DFT results

BaTi3Ga5 (space group Pmm2) | r2SCAN | maximum magnetic moment on an individual atom: 1.05 μB | saturation magnetisation μ_0M_s: 0.00 T | magnitude of the spin polarisation P at the Fermi energy: 0.00 % | energy change from FM to the most stable non-FM ordering: -31 meV per magnetic atom
(H3O)4HfRuF12 (space group P-1) | r²SCAN+rVV10 (remark: the magnetic order is undecided) | maximum magnetic moment on an individual atom: 1.16 μB | saturation magnetisation μ_0M_s: 0.08 T
D03 Fe3Si | r2SCAN | maximum magnetic moment on an individual atom: 2.65 μB | saturation magnetisation μ_0M_s: 1.718 T | magnitude of the spin polarisation P at the Fermi energy: 40 % | energy change from FM to the most stable non-FM ordering: 80 meV per magnetic atom [lab value: ordered moment 2.2 μB (DO3, for Fe, Fe [B] site, 8 Fe neighbours), saturation magnetisation 1.24 T]
Lu4Ta11ReO36 (space group No. 1) | r²SCANh (remark: the magnetic order is undecided) | maximum magnetic moment on an individual atom: 0.77 μB | saturation magnetisation μ_0M_s: 0.04 T
Mn7Co5Po2 (space group Amm2) | r2SCAN | maximum magnetic moment on an individual atom: 3.75 μB | energy change from FM to the most stable non-FM ordering: -86 meV per magnetic atom
Mg5CrAs4 (space group No. 160) | r²SCAN+rVV10 | maximum magnetic moment on an individual atom: 3.72 μB | saturation magnetisation μ_0M_s: 0.08 T | magnitude of the spin polarisation P at the Fermi energy: 22 % | energy change from FM to the most stable non-FM ordering: -88 meV per magnetic atom
ZnNi3S4 (space group No. 31) | r²SCAN+rVV10 | maximum magnetic moment on an individual atom: 1.28 μB | saturation magnetisation μ_0M_s: 0.00 T
CaCuF4 (space group No. 140) | r2SCAN | maximum magnetic moment on an individual atom: 0.77 μB | saturation magnetisation μ_0M_s: 0.00 T | energy change from FM to the most stable non-FM ordering: -2 meV per magnetic atom